DFT results

Crystal, Symmetry, Case, Functional, Work function φ [eV]
tetragonal MnGaSn, I4/mmm, "(101) surface plane, half a layer of Mn termination above Sn", r²SCAN, 4.20
tetragonal SmNi2Sb2, P4/nmm, "(100) surface plane, spin polarization neglected", r²SCAN+rVV10, 4.22
hexagonal ScMn6Ge6, P6/mmm, "(10-10) surface plane, ScMn2Ge2 termination above 2 Ge", r²SCAN, 4.23
tetragonal MoRuAl, I4mm, "(110) surface plane, 10.4 Å thick", BEEF-vdW, 4.78
monoclinic Fe6Ge5, C2/m, "(001) surface plane, 2 Ge termination above 2 Fe", r²SCAN, 4.47
hexagonal Sc3As2Te, P63/mmc, "(10-11) surface plane, Sc termination above As, Te (out of AsTe), 2 Sc (out of 3 Sc), Sc, As (out of AsTe) and As", r²SCAN, 2.79
Y4PTe3, Cmmm, "(010) surface, ending in Y2PTe over Y", r²SCAN+rVV10, 2.89
monoclinic Ta2Mo2C3, C2/m, (101) surface plane, r²SCAN, 3.87
hexagonal Ta4AlGeC2, P-6m2, "(0001) surface plane, Ge termination above Ta", r²SCAN, 5.55
Sc16O15, R-3m, "(10-11) surface, ending in 4 Sc over 4 O, 4 Sc, 4 O, 4 Sc and 4 O", r²SCAN, 3.23
monoclinic Sr2ZnAl3, Cm, "(001) surface plane, Sr termination above Al", r²SCAN, 2.65
hexagonal Zr5CuBi3, P63/mcm, (10-10) surface plane, r²SCAN+rVV10, 4.08